MnMg30CaO32 [P4/mmm] / r²SCAN+U / net magnetic moment: 5.00 μB per formula unit
NiMoFe2Ta2 [C2/m] / DFT-HSE06 (remark: another spin order may be lower) / magnetic moment: 6.63 μB per formula unit